When Fe7Co3PdNi3 (P4mm) is calculated with rVV10, the magnetic moment is 1.79 μB/atom.